Calculated properties

Compound; Space group; System; Theory; Remark; Result
LaBiS3; No. 11; electrons in the conduction band; HSE06 with spin–orbit coupling; -; "Seebeck coefficient at 600 K (doping 1e+18 per cm³) -526 μV/K; Seebeck coefficient at 600 K (doping 1e+19 per cm³) -331 μV/K; Seebeck coefficient at 600 K (doping 1e+20 per cm³) -158 μV/K; Seebeck coefficient at 600 K (doping 1e+21 per cm³) -38 μV/K"
ordered Sr0.75Ca0.25O; No. 221; +0.5% [001] uniaxial strain; RS-DDH; -; calculated band gap 5.6 eV
C22H16Cl4CuS18; No. 2; -; r²SCAN+rVV10; -; energy of formation 0.0 eV per atom
PdAu4In2; Cmmm; (221) surface, ending in PdAu4In2 over PdAu4In2; DFT (r2SCAN); -; tensile surface stress averaged over directions 2.2 N/m
B2 TiRe(110)/monoclinic Al2O3(100); -; -; r²SCAN+rVV10; -; "shortest distance across 2.26 Å; interface dipole 1.43 eV"
Bi2CuO4; P4/ncc; at 600 K; DFT (r2SCAN); -; "cubic forces at classical thermal displacements percent of harmonic 24; four phonon percent of heat carrying phonons scattering 13; tunnelling percent of conductivity 19"
ordered Ga0.25Al0.75As; No. 215; electrons in the conduction band; r²SCAN with spin–orbit coupling; -; "highest power factor over relaxation time (300 K) 7.9 ×10¹⁰ W/(m K² s); highest power factor over relaxation time (600 K) 29 ×10¹⁰ W/(m K² s); highest power factor over relaxation time (900 K) 59 ×10¹⁰ W/(m K² s)"
LuTiO3 perovskite; -; -; r²SCAN+U; -; "energy above hull 0.0 meV/atom; density 7.97 g/cm³"
MgBeZn2Se4; I-42m; -; DFT (PBEsol); without LO-TO splitting; top optical phonon 480 cm⁻¹
Y2Pd3AgGa4; No. 115; -; DFT (r2SCAN); -; "electrons per atom (filled shells, Y 4d) 1.9; band centre from the Fermi level (filled shells, Y 4d) -2.30 eV; electrons per atom (filled shells, Pd 4d) 9.3; band centre from the Fermi level (filled shells, Pd 4d) -3.53 eV; electrons per atom (filled shells, Ag 4d) 9.7; band centre from the Fermi level (filled shells, Ag 4d) -5.40 eV"
MgFeCr4O8; Cm; at 300 K; r²SCAN+U; -; "cubic forces at classical thermal displacements percent of harmonic 15; four phonon percent of heat carrying phonons scattering 8; tunnelling percent of conductivity 1"
tetragonal Sn(110)/tetragonal Ca4As2O(001); -; -; r²SCAN+rVV10; -; "shortest distance across 2.77 Å; interface dipole 1.63 eV"